| compound | space group | theory | remark | result |
|---|---|---|---|---|
| In4HgSb4Se | R3m | SOGGA | - | unit cell volume (hexagonal axes, 30 atoms) 996.6 Å³ |
| GaCu2Te3 | Imm2 | r2SCAN | - | unit cell volume (12 atoms) 317.2 Å³ |
| B1 CdO | - | TPSS | - | unit cell volume (Z = 4) 106.7 Å³ |
| Pt4LaCa | C2/m | vdW-DF2 | - | unit cell volume 293.6 Å³; number of atoms in the cell 12 |
| VCd3 | Pm-3m | PBEsol | not the ground state; doubtful: the cells may be in different spin or electronic states, so their differences needn't come from the stated change | unit cell volume (4 atoms) 74.11 Å³ |
| Ga4Au3PtCa2 | P-4m2 | r2SCAN | - | unit cell volume 198.0 Å³; number of atoms in the cell 10 |
| Ni2Sb2Te5 | C2/m | r2SCAN+rVV10 | - | unit cell volume (36 atoms) 921.2 Å³; volume per atom 25.59 Å³ |
| BiAg3Se4 | I-42m | PET-OMAD-S (machine-learned potential) | - | unit cell volume 436.7 Å³; number of atoms in the cell 16 |
| ZrBaO3 | I4/mcm | LDA | - | unit cell volume 286.8 Å³; number of formula units Z 4; volume per atom 14.34 Å³ |
| Ga4PdRh2Y | R-3m | PBEsol | - | unit cell volume (hexagonal axes) 388.2 Å³; number of atoms in the cell 24; volume per atom 16.18 Å³ |
| cubic TiPbO3 | Pm-3m | PBEsol | - | unit cell volume 60.21 Å³; number of formula units Z 1 |
| Cd2Pt | Fm-3m | PBE | - | unit cell volume (12 atoms) 270.0 Å³ |